Simulation summary

Ca₂V₂O₇ (calcium vanadium oxide) (C2/m), point defect Si(V) by HSE06 -> transition level ε(-1/0) measured from the VBM 1.54 eV, transition level ε(-1/0) measured down from the CBM 3.24 eV
monoclinic ZrO₂ (P2₁/c), point defect Sb(Zr) by r2SCAN with HSE06 band edges -> transition level ε(-1/+1) measured from the VBM 3.17 eV, transition level ε(-1/+1) measured down from the CBM 2.04 eV
type-II clathrate Ge (Fd3̄m), point defect Cuᵢ by HSE06 -> transition level ε(0/+1) measured from the VBM 1.40 eV, transition level ε(0/+1) measured down from the CBM 0.02 eV
PtP2O6 (Pmna), O vacancy, site 8i at 0.11 0.26 0.83 by DD-RSH-CAM (remark: further charges may be stable) -> transition level ε(-1/0) measured from the VBM 4.78 eV, transition level ε(-1/0) measured down from the CBM 2.38 eV, transition level ε(-2/-1) measured from the VBM 6.18 eV, transition level ε(-2/-1) measured down from the CBM 0.97 eV
Y₄Al₂O₉ (yttrium aluminum oxide) (P2₁/c), point defect Oᵢ by r2SCAN with HSE06 band edges -> transition level ε(+1/+2) measured from the VBM 0.02 eV, transition level ε(+1/+2) measured down from the CBM 6.11 eV, transition level ε(0/+1) measured from the VBM 1.11 eV, transition level ε(0/+1) measured down from the CBM 5.02 eV, transition level ε(-2/0) measured from the VBM 2.55 eV, transition level ε(-2/0) measured down from the CBM 3.58 eV
AuSbO3 (C2/m), Sb vacancy by r2SCAN with HSE06 band edges (remark: further charges may be stable; The perfect crystal gains by a distortion that a defect or a carrier set off in another calculation, so it is probably unstable at 0 K, and these numbers are for the undistorted form) -> transition level ε(-2/-1) measured from the VBM 0.40 eV, transition level ε(-2/-1) measured down from the CBM 0.12 eV
Li₃BS₃ (Pnma), point defect Hᵢ by r2SCAN with HSE06 band edges -> transition level ε(-1/+1) measured from the VBM 1.88 eV, transition level ε(-1/+1) measured down from the CBM 2.25 eV
Zn₃GaAlSe₆ (zinc gallium aluminum selenide) (R3), point defect Si(Ga) by DD-RSH-CAM (remark: further charges may be stable) -> transition level ε(-1/+1) measured from the VBM 2.59 eV, transition level ε(-1/+1) measured down from the CBM 0.53 eV
chalcopyrite MgSnAs₂ (I4̄2d), point defect As(Sn) by r2SCAN+rVV10 with HSE06 band edges -> transition level ε(0/+1) measured from the VBM 0.87 eV, transition level ε(0/+1) measured down from the CBM 0.43 eV, transition level ε(-1/0) measured from the VBM 1.29 eV, transition level ε(-1/0) measured down from the CBM 0.01 eV
4H-SiC (P6₃mc), V(C)-Si(C) complex by r2SCAN (remark: Si_C–v_C can rearrange into a lower defect) -> transition level ε(+1/+2) measured from the VBM 0.77 eV, transition level ε(0/+1) measured from the VBM 1.02 eV, transition level ε(-1/0) measured from the VBM 2.26 eV
Sr₂Hf₃O₈ (strontium hafnium oxide) (C2/m), point defect Li(Sr) by DD-RSH-CAM -> transition level ε(0/+1) measured from the VBM 1.80 eV, transition level ε(0/+1) measured down from the CBM 5.84 eV, transition level ε(-1/0) measured from the VBM 2.24 eV, transition level ε(-1/0) measured down from the CBM 5.39 eV
CaIn₂S₄ (calcium indium sulfide) (Cccm), point defect N(S), Wyckoff position 8l (0.21, 0.93, 0) by HSE06 -> transition level ε(+1/+2) measured from the VBM 0.72 eV, transition level ε(+1/+2) measured down from the CBM 2.39 eV, transition level ε(-1/+1) measured from the VBM 1.34 eV, transition level ε(-1/+1) measured down from the CBM 1.77 eV
PdGeO₄ (C2/m), point defect Al(Ge) by HSE06 -> transition level ε(0/+1) measured from the VBM 0.18 eV, transition level ε(0/+1) measured down from the CBM 2.93 eV, transition level ε(-1/0) measured from the VBM 1.03 eV, transition level ε(-1/0) measured down from the CBM 2.08 eV
ordered CdTe₀.₅Se₀.₂₅S₀.₂₅ (I4̄2m), point defect V(Cd) by r2SCAN+rVV10 with HSE06 band edges (remark: further charges may be stable) -> transition level ε(0/+2) measured from the VBM 0.12 eV, transition level ε(0/+2) measured down from the CBM 1.26 eV, transition level ε(-2/0) measured from the VBM 0.69 eV, transition level ε(-2/0) measured down from the CBM 0.69 eV
BaSr₂O₃ (barium strontium oxide) (Immm), point defect La(Sr) by r2SCAN with HSE06 band edges -> transition level ε(0/+1) measured from the VBM 3.92 eV, transition level ε(0/+1) measured down from the CBM 0.01 eV
LaTa₃O₉ (lanthanum tantalum oxide) (C2/m), point defect V(O), 4i position, fractional coordinates 0.32, 0, 0.0 by HSE06 (remark: further charges may be stable) -> transition level ε(+1/+2) measured from the VBM 3.79 eV, transition level ε(+1/+2) measured down from the CBM 0.00 eV, transition level ε(0/+1) measured from the VBM 3.79 eV, transition level ε(0/+1) measured down from the CBM 0.00 eV